At the HSE06 hybrid DFT level, ordered Si0.5Ge0.5C (Cm) shows a cell volume of 353.4 Å³ and a number of atoms in the cell of 32.
At the DFT (PBEsol) level, Hf2NbAl (Cmcm) shows a unit cell volume (16 atoms) of 300.7 Å³ and a volume per atom of 18.79 Å³.
According to r2SCAN meta-GGA, Ca3BCNBr2 (Pnma) has a cell volume V (32 atoms) of 641.9 Å³.
At the PET-MAD-S 1.6 (machine-learned potential) level, MgSc2HfN4 (P2/m) shows a unit cell volume of 89.44 Å³ and a number of atoms in the cell of 8.
At the PBE+D3(BJ) level, TaNb3S4Se4 (P3m1) shows a cell volume V of 239.6 Å³ and a number of atoms in the cell of 12.
At the BLYP level, CoVSe4 (Cmmm) shows a unit-cell volume (12 atoms) of 259.4 Å³ and a volume per atom of 21.62 Å³.
At the PET-OMat-S (machine-learned potential) level, Ti2Co3Al (R-3m) shows a volume of the unit cell (hexagonal axes) of 231.5 Å³, a number of formula units Z of 3 and a volume per atom of 12.86 Å³.
According to HSE06 hybrid DFT, Sc2GaAl (Fm-3m) has a cell volume of 303.2 Å³, a number of formula units Z of 4 and a volume per atom of 18.95 Å³.
At the r2SCAN meta-GGA level, ordered Hf0.5Ti0.5O2 (I-4m2) shows a unit-cell volume of 152.4 Å³ and a number of atoms in the cell of 12.
At the MACE-MPA-0 (machine-learned potential) level, PbSi5N8 (Pm) shows a unit-cell volume (Z = 1) of 162.1 Å³.
At the r2SCAN meta-GGA level, BaAg2O4 (I41/a) shows a unit-cell volume (28 atoms) of 422.8 Å³.
At the DFT-LDA level, HfZrAu2 (P4mm) shows a cell volume of 74.56 Å³ and a number of formula units Z of 1.
At the DFT (PBEsol) level, AuAlGeSe4 (C2) shows a unit-cell volume (Z = 2) of 336.8 Å³.
At the DFT (PBEsol) level, CsBa2O6At (R-3) shows a unit-cell volume (hexagonal axes) of 583.1 Å³, a number of atoms in the cell of 30 and a volume per atom of 19.44 Å³.
According to r2SCAN meta-GGA, Sr2InO3H (I4mm) has a cell volume V (Z = 2) of 219.2 Å³ and a volume per atom of 15.66 Å³.
At the DFT (PBEsol) level, CdZnGe2As4 (I-4) shows a volume of the conventional unit cell of 378.5 Å³, a number of formula units Z of 2 and a volume per atom of 23.66 Å³.